First-principles data

- tetragonal Mn<sub>2</sub>GeSe<sub>4</sub> in I-42m, No. 121: r²SCAN+rVV10 magnetic moment per atom 0.00 μB/atom
- cubic HoHg in Pm-3m, No. 221: r²SCAN ε″ (interband, 0.5 eV) 21, ε″ (interband, 0.75 eV) 14, ε″ (interband, 1 eV) 13, ε″ (interband, 1.25 eV) 17, ε″ (interband, 1.5 eV) 20, ε″ (interband, 2 eV) 16
- G-phase Ti<sub>6</sub>Ni<sub>16</sub>Ge<sub>7</sub>: r²SCAN unscreened free-electron (Drude) plasma energy 2.01 eV, lowest-energy plasmon 19.05 eV, Q<sub>LSP</sub> (−ε′/ε″) at 633 nm 0.11, total solar absorptance of an opaque surface 40 %, luminous transmittance T<sub>lum</sub> for a 10 nm thin film 22 %, interband ε<sub>2</sub> averaged over 800–2500 nm 48
- L21 MnCo<sub>2</sub>Sn: GGA-PBEsol near-Fermi-level density of states (DOS, window half-width ≈ 0.2 eV) 0.330 states/eV per atom, mean Fermi velocity ⟨v<sub>F</sub>⟩ 5.301 10⁵ m/s, degree of spin polarisation around E<sub>F</sub> 81.94 %, maximum local spin moment 3.146 Bohr magnetons; vs expt.: ordered moment 3.6 μB (L2_1, for Mn)
- tetragonal SrAg<sub>2</sub>V<sub>4</sub>O<sub>12</sub> in P4/nbm, No. 125: HSE06 calculated smallest direct band-gap energy E<sub>g</sub>,dir 3.33 eV, calculated SOC-corrected band gap 3.30 eV
- rutile titanium(IV) oxide, nickel atom occupying a titanium lattice site: HSE06 (remark: further charges may be stable) PL band width W(300 K) for electron capture by the -1 state 0.72 eV
- rhombohedral Tl(IO<sub>3</sub>)<sub>3</sub> (thallic iodate) in R-3, No. 148: r²SCAN+rVV10 calculated smallest same-k valence-to-conduction gap with SOC 2.71 eV
- baddeleyite-type hafnium dioxide, pair made of a silicon atom occupying a hafnium lattice site and a titanium atom occupying a hafnium lattice site: HSE06 binding energy (energy released on pairing) for Fermi level in the middle of the gap 0.30 eV, binding energy (energy released on pairing) for neutral pair from neutral constituents 0.30 eV
- tetragonal La<sub>2</sub>Ir<sub>3</sub>ZnGe<sub>4</sub> in P-4m2, No. 115: r²SCAN principal EFG component V<sub>zz</sub> at the La site 5.69 ×10²¹ V/m², EFG asymmetry (La) 0.86, absolute value of the nuclear quadrupole coupling constant of lanthanum 28.3 MHz, highest La NQR frequency 5.59 MHz, principal EFG component V<sub>zz</sub> at the Zn site 0.10 ×10²¹ V/m², EFG asymmetry (Zn) 0.00
- low quartz (silicon(IV) oxide), tin atom occupying a silicon lattice site: HSE06 (remark: shallow levels aren't counted) highest charge state in which the defect is stable 0 e, most negative thermodynamically stable charge state -1 e
- Heusler LiPd2Ge in Fm-3m: r²SCAN d<sub>NN</sub>(Li–Pd) 2.61 Å, d<sub>NN</sub>(Pd–Ge) 2.61 Å
- α-SrCr<sub>2</sub>O<sub>4</sub>: r²SCAN+U B<sub>0</sub> 135 GPa
- orthorhombic RhAu<sub>5</sub> in Amm2, No. 38: r²SCAN D(E<sub>F</sub>) 0.46 per eV per atom
- orthorhombic Ti<sub>2</sub>CN in Pmmn, No. 59: r²SCAN heat of formation -1.54 eV/atom
- hexagonal RbSnIO<sub>6</sub> in P6<sub>3</sub>22, No. 182, temp. 600 K: r²SCAN percentage ratio of third-order to harmonic forces under classical thermal sampling 19, % of heat-carrying phonon scattering from 4ph processes 17, 100 × κ<sub>C</sub>/(κ<sub>P</sub> + κ<sub>C</sub>) 10
- CsUO3Br in P21/m, +3% uniaxial strain along [010]: GGA-PBEsol ε<sub>s</sub> 11.3
- trigonal Mn<sub>2</sub>Al<sub>4</sub>GaGe in P-3m1, No. 164, superlattice with 2/2 periodicity: GGA-PBEsol near-Fermi-level density of states (DOS, window half-width ≈ 0.4 eV) 0.686 states/eV per atom, degree of spin polarisation around E<sub>F</sub> -27.79 %, maximum local spin moment 0.957 Bohr magnetons
- tetragonal Hf<sub>2</sub>MoGa in P4/mmm, No. 123: r²SCAN ε′(633 nm) 12, optical dielectric constant (imaginary part, 633 nm) 24
- MoIr3 on β-Ga2O3(100): r²SCAN interfacial energy γ 1.84 J/m²
- Rb2ZnGeS4 in I-42m: TM harmonic average of the effective mass of holes over crystal directions 0.818 mₑ
- orthorhombic ZnC<sub>4</sub>N<sub>6</sub> (Zn(dca)2) in Pnma, No. 62: r²SCAN+rVV10 conduction-band effective mass along a 0.76 mₑ, electron effective mass along the b axis 3.1 mₑ, conduction-band effective mass along c 12 mₑ
- monoclinic SiTeS in P2<sub>1</sub>/c, No. 14: r²SCAN+rVV10 self-trapped hole level depth 0.72 eV, hole self-trapping energy 0.20 eV
- orthorhombic Sc<sub>2</sub>CoB<sub>6</sub> in Pbam, No. 55: r²SCAN average Bader volume per Sc atom 9.1 Å3, average Bader volume per Co atom 10.1 Å3, average Bader volume per B atom 8.9 Å3
- cubic Ni<sub>20</sub>Sn<sub>3</sub>B<sub>6</sub> in Fm-3m, No. 225: r²SCAN D(E<sub>F</sub>) with spin-orbit interaction 0.65 per eV per atom
- film of a-Al<sub>0.6</sub>Sc<sub>0.4</sub>O<sub>1.5</sub> on GaN: r²SCAN with hybrid band edges (remark: a learned potential made the glass; this method failed a lab check: barrier for electrons) CBO (Al<sub>0.6</sub>Sc<sub>0.4</sub>O<sub>1.5</sub> − GaN) 2.15 eV
- C11b Zr<sub>2</sub>Pd: r²SCAN elastic-constant Debye temperature T<sub>D</sub> 310.6 K
- monoclinic CuInMo<sub>2</sub>O<sub>8</sub> in C2/c, No. 15, temp. 300 K: r²SCAN percentage ratio of third-order to harmonic forces under classical thermal sampling 15, % of heat-carrying phonon scattering from 4ph processes 11, 100 × κ<sub>C</sub>/(κ<sub>P</sub> + κ<sub>C</sub>) 15
- Ti2Rh2Co2ZnAl in P-4m2, P-4m2 order with 67% unlike pairs: SevenNet-l3i5 (machine-learned potential) atomic volume 13.4 Å3/atom
- YAlB4 in Pbam: Meep, on r²SCAN+rVV10 dense-line contrast of the mask 96.3 %, mask-induced best-focus difference between two pitches 5.6 nm
- tetragonal MoS<sub>2</sub> (molybdenum(IV) sulfide) in P4<sub>2</sub>/mnm, No. 136: GGA-PBEsol near-Fermi-level density of states (DOS, window half-width ≈ 0.2 eV) 0.559 states/eV per atom
- rhombohedral Pt<sub>3</sub>AgB in R-3m, No. 166: r²SCAN unscreened free-electron (Drude) plasma energy 5.23 eV, minimum unscreened ħω_p over polarizations 5.17 eV, lowest-energy plasmon 21.91 eV, Q<sub>LSP</sub> (−ε′/ε″) at 633 nm 0.48, total solar absorptance of an opaque surface 37 %, luminous transmittance T<sub>lum</sub> for a 10 nm thin film 31 %
- trigonal BaCaMg<sub>2</sub>Ge<sub>2</sub> in P-3m1, No. 164, temp. 300 K: r²SCAN percentage ratio of third-order to harmonic forces under classical thermal sampling 17, % of heat-carrying phonon scattering from 4ph processes 17, 100 × κ<sub>C</sub>/(κ<sub>P</sub> + κ<sub>C</sub>) 18